Task: estimate the r2SCAN result for TlMoO3 (space group Pm-3m, No. 221).
Answer: cell volume 63.05 Å³, number of formula units Z 1 and volume per atom 12.61 Å³

Q: What does N12 give for Cu2ZnTiS4 (space group I-42m, No. 121)?
A: The unit-cell volume (16 atoms) is 295.1 Å³.

Q: What does PET-MAD-S 1.6 (machine-learned potential) give for ordered Hf2Ge0.5Si0.5 (space group I422, No. 97)?
A: The volume of the conventional unit cell (12 atoms) is 226.2 Å³ and the volume per atom is 18.85 Å³.

Task: estimate the PBEsol result for ordered AlAs0.8Sb0.2 (space group Imm2, No. 44).
Answer: unit cell volume 481.8 Å³ and number of atoms in the cell 20

Q: What does r2SCAN give for MnVO3 (space group Pna21, No. 33)?
A: The volume of the conventional unit cell is 433.6 Å³, the number of formula units Z is 8 and the volume per atom is 10.84 Å³.

Q: What does r2SCAN+rVV10 give for Hg3HfS2Cl6 (space group P21/c)?
A: The volume of the unit cell (24 atoms) is 618.5 Å³ and the volume per atom is 25.77 Å³.

Q: What does r2SCAN give for MnS (space group Cmc21, No. 36)?
A: The cell volume (8 atoms) is 171.2 Å³ and the volume per atom is 21.40 Å³.

Q: What does BLYP give for Nb2CN (space group Pmm2, No. 25)?
A: The unit-cell volume (Z = 1) is 46.67 Å³ and the volume per atom is 11.67 Å³.

Q: What does r2SCAN give for SmAg2Ge2 (space group I4/mmm, No. 139)?
A: The volume of the unit cell (10 atoms) is 199.6 Å³.

Task: estimate the LDA result for HfOS (space group P-4m2) (remark: doubtful: it relaxed to a cell whose proportions differ from the given one's by over 8%).
Answer: volume of the conventional unit cell 105.3 Å³ and number of atoms in the cell 6

Task: estimate the PW91 result for TaTiN2 (space group P-6).
Answer: unit cell volume 132.7 Å³ and number of formula units Z 3

Task: estimate the r2SCAN+rVV10 result for CrB-type HfPt.
Answer: conventional cell volume (Z = 4) 147.6 Å³ and volume per atom 18.45 Å³

Q: What does r2SCAN+rVV10 give for TbBiSe3 (space group R3m, No. 160)?
A: The unit-cell volume (hexagonal axes, Z = 3) is 429.3 Å³.

Q: What does rev-vdW-DF2 give for Cd4SSe3 (space group P4/mmm, No. 123) (remark: doubtful)?
A: The unit-cell volume is 178.2 Å³ and the number of formula units Z is 1.

Q: What does revTPSS give for Cr (space group Im-3m)?
A: The unit cell volume (2 atoms) is 23.04 Å³ and the volume per atom is 11.52 Å³.

Task: estimate the PBE+D3(BJ) result for TiReS3Se (space group P3m1, No. 156).
Answer: cell volume V 218.9 Å³ and number of formula units Z 2